Computed values

- monoclinic Sc3LaTe6 (P21/m, #11): r²SCAN+rVV10 ΔE_f -1.5 eV/atom
- cubic Ni7Co (Fm-3m, #225): r²SCAN unscreened Drude plasma frequency ħω_p 6.76 eV, −Re(ε)/Im(ε) at a wavelength of 633 nm 0.55, solar energy absorption of an opaque layer 28 %, visible light transmission (VLT) through a 10 nm film 18 %, average interband ε₂ between 800 and 2500 nm 34